First-principles data

chalcopyrite CdSiP₂, cerium dopant on a cadmium site (CeCd), Δμ at the growth limit of lowest defect ΔH_f | r²SCAN with HSE06 band edges | formation energy (E_F = E_g/2) 1.75 eV
Ag2 Hg1 S4 Si1 in Pmn2₁, orthorhombic, sulfur-on-mercury antisite (SHg), Δμ at the growth limit of lowest defect ΔH_f | r²SCAN with HSE06 band edges (remark: further charges may be stable) | formation energy (E_F = E_g/2) 1.33 eV
Mg3 Se1 Te2 in Cc, monoclinic, aluminum dopant on a magnesium site (AlMg), 4a (0.01, 0.24, 0.52), allowed μ_i giving the lowest defect ΔH_f | r²SCAN+rVV10 with HSE06 band edges | formation energy (E_F = E_g/2) 0.04 eV
stannite Cu2CdSnSe4 in I-42m, Cd vacancy, in the growth that favours it most | r²SCAN with HSE06 band edges (remark: further charges may be stable) | formation energy (E_F = E_g/2) 1.24 eV
ilmenite-type CaSnO₃, interstitial tin (Snᵢ), Δμ at the growth limit of lowest defect ΔH_f | r²SCAN with HSE06 band edges (remark: further charges may be stable) | formation energy (E_F = E_g/2) 2.22 eV
alpha-BaZn2As2 in Pnma, interstitial Zn, in the growth that favours it most | r²SCAN with HSE06 band edges (remark: further charges may be stable) | formation energy (E_F = E_g/2) 1.99 eV
Hf1 S2 in Fd3̄m, cubic, scandium dopant on a hafnium site (ScHf), Δμ at the growth limit of lowest defect ΔH_f | r²SCAN with HSE06 band edges (remark: further charges may be stable) | formation energy (E_F = E_g/2) 0.53 eV
NaCl-type BaS, interstitial barium (Baᵢ), Δμ at the growth limit of lowest defect ΔH_f | r²SCAN+rVV10 with HSE06 band edges (remark: further charges may be stable) | formation energy (E_F = E_g/2) 1.25 eV
As3 Ge3 Rb1 in Pnma, orthorhombic, hydrogen interstitial defect (Hᵢ), Δμ at the growth limit of lowest defect ΔH_f | r²SCAN+rVV10 with HSE06 band edges (remark: further charges may be stable) | formation energy (E_F = E_g/2) 1.14 eV
As4 Cd1 Mg1 Sn2 in I4̄, tetragonal, lithium dopant on a cadmium site (LiCd), Δμ at the growth limit of lowest defect ΔH_f | r²SCAN+rVV10 with HSE06 band edges | formation energy (E_F = E_g/2) 0.55 eV
sulvanite-type Cu3VTe4 in P-43m, Sb on Te's site, in the growth that favours it most | r²SCAN+rVV10 with HSE06 band edges | formation energy (E_F = E_g/2) 0.98 eV
As2 Ga2 Sr1 in P2/m, monoclinic, missing arsenic atom (VAs), Wyckoff 2n, x = 0.24, y = 0.5, z = 0.02, optimum growth conditions for this defect to form | r²SCAN with HSE06 band edges | formation energy (E_F = E_g/2) 2.17 eV
As1 Be1 P1 Si1 in I2₁2₁2₁, orthorhombic, missing phosphorus atom (VP), Δμ at the growth limit of lowest defect ΔH_f | r²SCAN with HSE06 band edges | formation energy (E_F = E_g/2) 2.54 eV
Ag2 Cd1 S3 Se1 Sn1 in Cm, monoclinic, strontium dopant on a silver site (SrAg), Δμ at the growth limit of lowest defect ΔH_f | r²SCAN+rVV10 with HSE06 band edges | formation energy (E_F = E_g/2) 1.10 eV
Ca2 Ge1 Mg2 Si1 in P4mm, tetragonal, lithium dopant on a calcium site (LiCa), 1b site (0.5, 0.5, 0.31), under growth conditions most favorable to the defect | r²SCAN with HSE06 band edges | formation energy (E_F = E_g/2) 0.25 eV
Bi2MgO6 in P42/mnm, Mg vacancy, in equilibrium with the phases into which the crystal would decompose | r²SCAN with HSE06 band edges (remark: further charges may be stable) | formation energy (E_F = E_g/2) 3.26 eV
MgTe2O5 in Pbcn, interstitial H, in the growth that favours it most | r²SCAN with HSE06 band edges (remark: further charges may be stable) | formation energy (E_F = E_g/2) 1.12 eV
ordered Hg₀.₂₅Cd₀.₇₅S in P4̄3m, cubic, interstitial sulfur (Sᵢ), Δμ at the growth limit of lowest defect ΔH_f | r²SCAN+rVV10 with HSE06 band edges | formation energy (E_F = E_g/2) 1.51 eV
NdOCl in P4/nmm, O on Cl's site, in the growth that favours it most | r²SCAN with HSE06 band edges | formation energy (E_F = E_g/2) 1.20 eV
bixbyite In₂O₃, fluorine dopant on an oxygen site (FO), Δμ at the growth limit of lowest defect ΔH_f | r²SCAN with HSE06 band edges (remark: further charges may be stable; Its formation energy is below zero at every Fermi level, so either the crystal takes up this defect in bulk, or a competing phase that would limit it isn't listed) | formation energy (E_F = E_g/2) -1.54 eV
NaCl-type CdS, missing sulfur atom (VS), Δμ at the growth limit of lowest defect ΔH_f | r²SCAN with HSE06 band edges (remark: further charges may be stable) | formation energy (E_F = E_g/2) -0.45 eV
B1 Br1 O3 Pb2 in P321, trigonal, missing boron atom (VB), Δμ at the growth limit of lowest defect ΔH_f | r²SCAN with HSE06 band edges (remark: further charges may be stable) | formation energy (E_F = E_g/2) 2.44 eV
Se2 Si1 in P2₁/c, monoclinic, phosphorus dopant on a silicon site (PSi), 4e position (0.34, 0.15, 0.72), grown under conditions most conducive to this defect | r²SCAN+rVV10 with HSE06 band edges | formation energy (E_F = E_g/2) 0.72 eV
Ba1 Mg1 Te2 in Pnma, orthorhombic, missing tellurium atom (VTe), 4c site (0.13, 0.25, 0.75), most favorable growth conditions for this defect | r²SCAN+rVV10 with HSE06 band edges | formation energy (E_F = E_g/2) 0.50 eV